| crystal | symmetry | theory | remark | result |
|---|---|---|---|---|
| InScNBi | P3m1 | DFT-PBE | - | volume of the unit cell 91.09 Å³; number of atoms in the cell 4 |
| Ga₄Mo₃VHf₄ | No. 121 | PET-OMat-S (machine-learned potential) | - | volume of the unit cell (Z = 2) 418.3 Å³ |
| VRu3P2 | Pmc21 | DFT-r2SCAN | - | volume of the unit cell (Z = 2) 157.2 Å³ |
| Ni₃PdSi₈ | No. 65 | DFT-PBEsol | - | volume of the unit cell (Z = 2) 330.4 Å³; volume per atom 13.77 Å³ |
| NiScGe | No. 186 | PET-OMat-S (machine-learned potential) | - | volume of the unit cell 94.84 Å³; number of atoms in the cell 6 |
| CuSn3O4 | I4mm | DFT (LDA) | - | volume of the unit cell 260.3 Å³; number of atoms in the cell 16 |
| RbSnCl3 | P21/m | DFT-HSE06 | - | volume of the unit cell (10 atoms) 353.2 Å³ |
| Ge2ZrSiO6 | Amm2 | DFT-r2SCAN | - | volume of the unit cell (20 atoms) 254.8 Å³; volume per atom 12.74 Å³ |
| Ba₃Te₂O₉ | No. 194 | DFT-r2SCAN | - | volume of the unit cell (Z = 2) 456.4 Å³ |
| C15 Fe₂Zr | No. 227 | PBE0 | - | volume of the unit cell (24 atoms) 376.1 Å³; volume per atom 15.67 Å³ |
| Ru2Co | C2/c | DFT-HSE06 | doubtful: the cell isn't fully relaxed | volume of the unit cell 154.6 Å³; number of atoms in the cell 12; volume per atom 12.88 Å³ |
| Hg₃SSe₂ | No. 157 | DFT-HSE06 | - | volume of the unit cell 339.5 Å³; number of atoms in the cell 12 |
| Ni₃La₂Si₂ | No. 12 | PET-OMat-S (machine-learned potential) | - | volume of the unit cell 251.5 Å³; number of atoms in the cell 14 |
| HgMg₄S₅ | No. 166 | revTPSS | - | volume of the unit cell (hexagonal axes) 553.4 Å³; number of formula units Z 3 |
| CuCoMnGe₂ | No. 156 | DFT-r2SCAN | - | volume of the unit cell 70.35 Å³; number of atoms in the cell 5 |
| CaNS₃ | No. 148 | PBE+D3(BJ) | - | volume of the unit cell (hexagonal axes) 566.5 Å³; number of formula units Z 6 |